DFT results

[r2SCAN] YRh2Sn in I4/mmm: states at Fermi level with spin-orbit coupling = 0.35 per eV per atom
[r2SCAN] Mg4RuIrSn2 in P-6m2: states at Fermi level with spin-orbit coupling = 0.60 per eV per atom
[r2SCAN] Pt2Zn11 in I-43m: states at Fermi level with spin-orbit coupling = 0.11 per eV per atom, cohesive energy with spin-orbit coupling = 2.33 eV/atom
[r2SCAN] Ba2Pt4CuGa3 in P-4m2: states at Fermi level with spin-orbit coupling = 0.46 per eV per atom